Simulation summary

Calculations on a Ga vacancy defect (Vac<sub>Ga</sub>) in chalcopyrite AgGaSe<sub>2</sub> with r2SCAN+rVV10 with HSE06 band edges (remark: further charges may be stable) yield a charge-state transition level (-1/+2) referenced to the VBM of 0.08 eV and a charge-state transition level (-1/+2) under the CBM of 1.35 eV.

Calculations on LaBi<sub>3</sub>S<sub>6</sub> (P2<sub>1</sub>/m, monoclinic) (temp. 600 K) with r2SCAN+rVV10 yield a median group velocity v<sub>g</sub> of the heat carriers in the direction of maximum thermal conductivity of 1.3 km/s and a median phonon scattering time for heat-carrying modes in the direction of best heat conduction of 3.6 ps.

With DFT (r2SCAN), we obtain for Y<sub>3</sub>Zr (P-6m2, hexagonal) a ⟨q<sub>Bader</sub>⟩(Y) of 0.38 e and a ⟨q<sub>Bader</sub>⟩(Zr) of -1.09 e.

With r2SCAN + spin-orbit coupling, we obtain for holes in KAgSe (P4/nmm) (remark: The undoped crystal's own electrons and holes change the coefficient by 10 μV/K or more up to 10¹⁸ per cm³ at 900 K, and the second set's often at heavier doping and lower temperature too. Those values hang on the gap, and on giving electrons and holes the same relaxation time. r2SCAN usually makes a gap too narrow. HSE06 gives these bands a gap of 1.34 eV) a Seebeck coefficient S at T = 600 K and doping concentration 1e+18 cm⁻³ of 655 μV/K, a Seebeck coefficient S at T = 600 K and doping concentration 1e+19 cm⁻³ of 458 μV/K, a Seebeck coefficient S at T = 600 K and doping concentration 1e+20 cm⁻³ of 267 μV/K and a Seebeck coefficient S at T = 600 K and doping concentration 1e+21 cm⁻³ of 110 μV/K.

With DFT (r2SCAN), we obtain for Zr3MnRu4 (P4/mmm) a ⟨q<sub>Bader</sub>⟩(Zr) of 1.55 e, a ⟨q<sub>Bader</sub>⟩(Mn) of 0.65 e and a ⟨q<sub>Bader</sub>⟩(Ru) of -1.33 e.

Calculations on Ra2AcSbO6 (R-3) with DFT (r2SCAN) yield a V<sub>zz</sub>(Ra) of 3.89 ×10²¹ V/m², an asymmetry parameter η of the Ra EFG tensor of 0.00, a V<sub>zz</sub>(Ac) of 5.45 ×10²¹ V/m², an asymmetry parameter η of the Ac EFG tensor of 0.00, a V<sub>zz</sub>(Sb) of 0.046 ×10²¹ V/m² and an asymmetry parameter η of the Sb EFG tensor of 0.00.

Calculations on a neutral La vacancy in MgLa2Pd2 (P4/mbm) (30-atom cell, from the pure elements) with SG4 (remark: doubtful: it includes the strain energy of another functional's geometry) yield a formation enthalpy of 3.55 eV.

With DFT (r2SCAN), we obtain for L21 GdAg<sub>2</sub>In a n(Gd 5d) per atom summed over filled states of 2.4, a centroid of the occupied Gd 5d PDOS (E<sub>F</sub> = 0) of -2.31 eV, a n(Gd 4f) per atom summed over filled states of 7.0, a centroid of the occupied Gd 4f PDOS (E<sub>F</sub> = 0) of -5.67 eV, a n(Ag 4d) per atom summed over filled states of 9.7 and a centroid of the occupied Ag 4d PDOS (E<sub>F</sub> = 0) of -5.13 eV.